Computed values

| compound | symmetry | method | result |
|---|---|---|---|
| CdIn2GeN4 | Pc | r²SCAN | cell volume 229.4 Å³; number of formula units Z 2; volume per atom 14.34 Å³ |
| Ba2Sr2HfZr3O12 | P-1, triclinic | MACE-MPA-0+D3(BJ) (machine-learned potential) | cell volume (20 atoms) 290.8 Å³ |
| ZrGeTe | I4/mmm | r2SCAN+rVV10 | unit-cell volume (12 atoms) 259.8 Å³ |
| YZnIn2 | P4/mmm, tetragonal | r²SCAN | unit-cell volume 89.48 Å³; number of formula units Z 1 |
| IrNi4Ag | P3m1, trigonal | r²SCAN | unit cell volume (Z = 1) 75.71 Å³ |
| GaB2As3 | P3m1, trigonal | r²SCAN | conventional cell volume (Z = 1) 99.22 Å³ |
| Hf2CN | R-3m, rhombohedral | r²SCAN | volume of the unit cell (hexagonal axes) 144.7 Å³; number of formula units Z 3; volume per atom 12.06 Å³ |
| hexagonal Pt2Si | - | GGA-PBEsol | unit cell volume 129.3 Å³; number of atoms in the cell 9 |